Simulation summary

- BaSrTeO5 [Pnma]: r2SCAN meta-GGA volume of the conventional unit cell 466.9 Å³, number of atoms in the cell 32
- Ga1 In2 Pd3 Rh3 Zn3 [Cmm2, no. 35]: PET-OMat-S (machine-learned potential) volume of the conventional unit cell 367.0 Å³, number of formula units Z 2, volume per atom 15.29 Å³
- Ag1 Li2 Sb1 [Cmcm, no. 63]: GGA-PBE volume of the conventional unit cell 331.4 Å³, number of formula units Z 4
- As1 Mg1 P1 [Pna2₁, no. 33]: HSE06 hybrid DFT volume of the conventional unit cell 300.0 Å³, number of atoms in the cell 12
- ordered SnTe₀.₂₅S₀.₇₅ [Pm, no. 6]: optB88-vdW volume of the conventional unit cell (8 atoms) 222.2 Å³
- K1 O6 Pb2 Sc1 [Amm2, no. 38]: GGA-PBEsol volume of the conventional unit cell (20 atoms) 305.2 Å³
- N4 Zr3 [Cmcm, no. 63]: r2SCAN meta-GGA volume of the conventional unit cell (Z = 4) 343.3 Å³
- Sr2PtCu [P21/m]: r2SCAN meta-GGA volume of the conventional unit cell (8 atoms) 216.7 Å³
- Ca2Ir3In9 [Cmcm]: r2SCAN meta-GGA volume of the conventional unit cell 1197 Å³, number of formula units Z 4
- Mg3Zn3S4Se2 [Cm]: WC (remark: doubtful: it relaxed to a cell whose proportions differ from the given one's by over 8%) volume of the conventional unit cell 425.0 Å³, number of formula units Z 2
- BaV2P2 [I4/mmm]: HSE06 hybrid DFT volume of the conventional unit cell 192.7 Å³, number of atoms in the cell 10
- P1 Rh2 [Fm-3m, no. 225]: PET-OMAD-S (machine-learned potential) volume of the conventional unit cell 164.5 Å³, number of atoms in the cell 12, volume per atom 13.71 Å³
- Si2CGe [P3m1]: GGA-PBEsol volume of the conventional unit cell 60.37 Å³, number of formula units Z 1
- CsCl-type YAu: HSE06+D3 volume of the conventional unit cell 43.90 Å³, number of formula units Z 1, volume per atom 21.95 Å³
- I6 Sr1 Th1 [R-3, no. 148]: PET-MAD-S 1.6 (machine-learned potential) volume of the conventional unit cell (hexagonal axes) 1144 Å³, number of atoms in the cell 24, volume per atom 47.69 Å³
- Pb3 S2 Se2 Zn1 [R3m, no. 160]: GGA-PBEsol volume of the conventional unit cell (hexagonal axes) 584.0 Å³, number of atoms in the cell 24
- Hf1 N6 Zr5 [P-6m2, no. 187]: MACE-MPA-0 (machine-learned potential) volume of the conventional unit cell (Z = 1) 146.0 Å³
- Cu2 O2 Pb1 [C2/c, no. 15]: r2SCAN meta-GGA volume of the conventional unit cell 300.6 Å³, number of atoms in the cell 20, volume per atom 15.03 Å³
- Cr7 V3 W2 [Immm, no. 71]: r2SCAN meta-GGA volume of the conventional unit cell 301.4 Å³, number of formula units Z 2
- Ta6NiPt [Pm-3]: r2SCAN meta-GGA volume of the conventional unit cell (Z = 1) 134.0 Å³
- C1 S1 Sc4 Se2 [I-4m2, no. 119]: r2SCAN meta-GGA volume of the conventional unit cell (16 atoms) 288.1 Å³
- Hg3SSe2 [Cmc21]: GGA-PBEsol volume of the conventional unit cell 663.3 Å³, number of atoms in the cell 24
- MgZnBiI [P3m1]: DFT-LDA volume of the conventional unit cell (4 atoms) 133.7 Å³, volume per atom 33.42 Å³
- Fe1 Ni1 [P-6m2, no. 187]: SevenNet-l3i5 (machine-learned potential) volume of the conventional unit cell 22.45 Å³, number of formula units Z 1